{"formula": "AuRu2Hf3", "sg": "P4/mmm, #123", "xc": "r2SCAN meta-GGA", "computed energy gap [eV]": 0.00}
{"formula": "Sn2ZnPt2NiLa3", "sg": "Amm2, #38", "xc": "r2SCAN meta-GGA", "electron occupation of the 5p subshell per tin atom": 2.9, "band center ε_5p − E_F of occupied Sn states [eV]": -2.67}
{"formula": "graţianite (MnBi2S4)", "case": "neutral Bi vacancy (V_Bi), Wyckoff position 4i (0.22, 0, 0.37), Bi-rich limit", "xc": "r2SCAN meta-GGA", "E_f [eV]": 2.28}
{"formula": "wurtzite gallium nitride", "case": "substitutional Sc impurity at the Ga site adjacent to an interstitial F atom (Sc_Ga–F_i)", "xc": "HSE06 hybrid DFT", "remark": "Sc_Ga–F_i can rearrange into a lower defect", "net magnetic moment of the defect with charge -1 [Bohr magnetons]": 0}
{"formula": "Cs2HgSeBr6", "sg": "I4/mmm", "xc": "r²SCAN+rVV10 shifted to the HSE06 gap", "n_∞": 2.40, "electronic part of the relative permittivity (ε_el)": 5.76, "real part of the complex refractive index at 589 nm": 3.08, "long-wavelength birefringence": 0.082, "birefringence value (Δn) at λ = 589 nm": 0.964, "optical absorption edge at 1 μm⁻¹ (direct transitions only) [eV]": 1.94}
{"formula": "half-Heusler NbFeSb(110) grown on orthorhombic Ca2Si(011)", "xc": "r²SCAN+rVV10 with HSE06 band edges", "valence band offset ΔE_v (positive if lower in Ca2Si) [eV]": -0.46, "conduction band offset ΔE_c (positive if lower in Ca2Si) [eV]": 0.12}
{"formula": "BaLiGe2", "sg": "Pnma, #62", "xc": "r2SCAN meta-GGA", "imaginary part of the interband dielectric function at 3 eV": 13, "imaginary part of the interband dielectric function at 5 eV": 7.6}
{"formula": "Ga4Co3V", "sg": "P4/mmm, #123", "xc": "MACE-MPA-0 (machine-learned potential)", "mean atomic volume [Å³/atom]": 12.6}
{"formula": "InRuSc(10-10) slab", "sg": "P-62m, #189", "case": "10.9 Å thick film", "xc": "MS1", "E_vac − E_F [eV]": 4.18}
{"formula": "Bi3Pt2Ba3", "sg": "Cmcm, #63", "xc": "r²SCAN+rVV10", "plasma frequency ω_p [eV]": 2.41, "rms Fermi velocity ⟨v_F²⟩^(1/2) [×10⁵ m/s]": 4.49, "resistivity–mean free path product (ρλ) [×10⁻¹⁶ Ω m²]": 39.4, "lowest plasma frequency ω_p [eV]": 2.01, "largest principal plasma frequency [eV]": 2.90, "product of resistivity and electron mean free path along the most favourable axis [×10⁻¹⁶ Ω m²]": 28.3}
{"formula": "In3Zr7", "sg": "C2/m, #12", "xc": "r2SCAN meta-GGA", "volume-specific absorption cross-section σ_abs/V of a small sphere in H₂O (400–700 nm) [μm²/μm³]": 15, "volume-specific absorption cross-section σ_abs/V of a small sphere in H₂O (700–1350 nm) [μm²/μm³]": 4.8}
{"formula": "junction between Ga0.5In0.5As and In0.9375Ga0.0625As0.75P0.25 on a (001) InP substrate", "xc": "HSE06 + SOC", "conduction band offset ΔE_c (positive if lower in Ga0.5In0.5As) [eV]": -0.0598, "valence band offset ΔE_v (positive if lower in In0.9375Ga0.0625As0.75P0.25) [eV]": -0.00217, "computed energy gap of Ga0.5In0.5As [eV]": 0.652, "computed energy gap of In0.9375Ga0.0625As0.75P0.25 [eV]": 0.590}
{"formula": "Ni6PtMn", "sg": "P4/mmm, #123", "case": "superlattice with a 1 + 1 repeat", "xc": "DFT (PBEsol)", "density of states N(E) averaged over approximately E_F ± 0.4 eV [states/eV per atom]": 1.462, "spin polarization ratio near the Fermi energy [%]": -19.53, "maximum spin magnetic moment on a single atom [Bohr magnetons]": 3.094, "magneto-crystalline anisotropy energy per atom (positive values indicate an easy axis) [meV/atom]": -0.355, "uniaxial magnetocrystalline anisotropy constant K_u (positive for easy axis) [MJ/m³]": -5.062, "element-resolved orbital moment for the most magnetic element [Bohr magnetons]": 0.006}
{"formula": "triarsenic acid", "sg": "P-1, #2", "case": "mobile holes (h⁺)", "xc": "HSE06 + SOC", "remark": "The holes are so heavy that they may hop rather than move in bands, which the calculation assumes", "(S²σ/τ)_max at T = 300 K [×10¹⁰ W/(m K² s)]": 8.3, "(S²σ/τ)_max at T = 600 K [×10¹⁰ W/(m K² s)]": 12, "(S²σ/τ)_max at T = 900 K [×10¹⁰ W/(m K² s)]": 13}
{"formula": "3R-MoSe2", "sg": "R3m", "case": "interstitial H", "xc": "r²SCAN+rVV10, against HSE06's band edges", "deepest defect energy level (above the VBM or below the CBM, whichever is closer) [eV]": 0.35, "position of the defect's donor level below E_CBM [eV]": 0.35, "defect formation energy of interstitial hydrogen in the +1 charge state for E_F at the top of the valence band [eV]": 0.96}
{"formula": "iron(II,III) oxide", "sg": "P2_1, #4", "observed": "Fe3O4 (magnetite, inverse spinel, Fd-3m): density = 5.18 g/cm³", "xc": "r²SCAN+U", "energy above the convex hull [meV/atom]": 14, "mass per unit volume [g/cm³]": 5.06}
{"formula": "RhCaAs2", "sg": "Cmcm, #63", "xc": "r2SCAN meta-GGA", "density of states at the Fermi level [per eV per atom]": 0.35}
{"formula": "ScRu6As4", "sg": "P-6m2", "xc": "r2SCAN meta-GGA", "computed energy gap [eV]": 0.00}
{"formula": "monolayer WSe2 on Pt(110)", "xc": "r²SCAN+rVV10", "work per unit area to rigidly separate the interface [J m-2]": 1.521, "vertical separation d_z at the interface [Å]": 2.323, "contact work function [eV]": 5.363, "shift of the vacuum level caused by the 2D overlayer [eV]": -0.910}
{"formula": "Ga2Mg2CaN4", "sg": "Cm, #8", "xc": "HSE06 hybrid DFT", "computed minimum direct band gap [eV]": 2.885}
{"formula": "AlTlGeS3", "sg": "P2_1/m, #11", "case": "substitutional As impurity at the Ge site (As_Ge), at the chemical potential limit most favorable to the defect", "xc": "r²SCAN with HSE06 band edges", "defect formation energy E^f for a mid-gap Fermi level [eV]": 1.20}
{"formula": "AuNiSe2", "sg": "R-3m, #166", "xc": "r2SCAN meta-GGA", "CIELAB lightness": 69, "CIELAB a* (+ red, − green)": -5, "b* coordinate in CIELAB colour space": 8, "chroma C*": 9}
{"formula": "Sr2SnF8", "sg": "C2/m", "case": "holes", "xc": "HSE06 + SOC", "absolute Seebeck coefficient S(T = 300 K) at doping level N = 1e+18 cm⁻³ [uV/K]": 732, "absolute Seebeck coefficient S(T = 300 K) at doping level N = 1e+19 cm⁻³ [uV/K]": 534, "absolute Seebeck coefficient S(T = 300 K) at doping level N = 1e+20 cm⁻³ [uV/K]": 334, "absolute Seebeck coefficient S(T = 300 K) at doping level N = 1e+21 cm⁻³ [uV/K]": 121}
{"formula": "Zn2Sr2O2TeS", "sg": "P3m1, #156", "xc": "HSE06 + SOC", "undoped a-axis Seebeck coefficient at 900 K [uV/K]": -54, "Seebeck tensor component S_cc at 900 K without doping [uV/K]": -847}